formula & symmetry & system & theory & remark & ΔH_f [eV/atom] & measured \\
\hline
La2PtZn3Al4 & P-4m2 & - & r2SCAN & - & -0.6 & - \\
Pd6CuSb2 & C2/m & - & r2SCAN & - & -0.4 & - \\
Hf3Sc3CoSb2 & P-62m & - & r2SCAN & - & -0.6 & - \\
thenardite (sodium sulfate) & Fddd, no. 70 & - & r²SCAN+D3 & - & -2.0 & formation enthalpy = -1384.5 kJ/mol (298 K) \\
In4Bi2Se9 & P-1 & - & rev-vdW-DF2 & - & -0.4 & - \\
W0.75Ta0.25S2 & R3m & random alloy & r²SCAN+rVV10 & - & -1.0 & - \\
LaCeAg2O2Se2 & P4mm, no. 99 & - & r2SCAN & - & -2.2 & - \\
SrHgBr4 & I41/a, no. 88 & - & r²SCAN+rVV10 & - & -1.5 & - \\
MgHgPb2P4 & I-4, no. 82 & - & LDA & doubtful: it includes the strain energy of another functional's geometry & 0.0 & - \\
CsRb2Sb2Cl9 & P-3m1, no. 164 & - & r²SCAN+rVV10 & - & -1.7 & - \\
AgSn2SbSe4 & P2/m, no. 10 & - & r²SCAN+rVV10 & - & -0.3 & - \\
Ni6IrCo & P4/mmm, no. 123 & - & r2SCAN & doubtful: it includes the strain energy of another functional's geometry & 0.0 & - \\
CdMoPoO6 & P-421m, no. 113 & - & r²SCAN+rVV10 & - & -1.7 & - \\
SrYPd2Bi3 & P-4m2, no. 115 & - & r2SCAN & - & -0.7 & - \\
strontium tellurate & P21/c, no. 14 & - & r²SCAN+rVV10 & - & -2.0 & - \\
InGa3 & P63/mmc, no. 194 & - & r2SCAN & - & 0.1 & - \\
CdNSe3 & R-3, no. 148 & - & r2SCAN & doubtful: it includes the strain energy of another functional's geometry & 0.2 & - \\
K5Cd3F12 & P-62m & - & r2SCAN & - & -2.6 & - \\
Hf3TeSe8 & R-3m, no. 166 & - & LDA & doubtful: it includes the strain energy of another functional's geometry & -1.0 & - \\
NbCr3C4 & Fmm2, no. 42 & - & r2SCAN & - & 0.0 & - \\
K2UPuO6 & Fm-3m, no. 225 & - & r²SCAN+U & - & -3.0 & - \\
SrCu2GeS3Se & P1 & - & r2SCAN & - & -0.9 & - \\
La2Ni2Al & Immm, no. 71 & - & r2SCAN & - & -0.4 & - \\
La2Pt3CuSi4 & P-4m2, no. 115 & - & r2SCAN & - & -1.1 & - \\